Simulation summary

- Rb3ErY2Se6 (C2/m): r2SCAN+rVV10 effective mass of electrons 0.53 m0
- HfGe₅N₈ (I-4, no. 82): r2SCAN+D3(BJ) effective mass of electrons 0.24 m0
- GaAlS3 (P21/m): r2SCAN+rVV10 effective mass of electrons 0.51 m0
- ZrSnSe₃ (Pnma, no. 62): r2SCAN+rVV10 effective mass of electrons 0.73 m0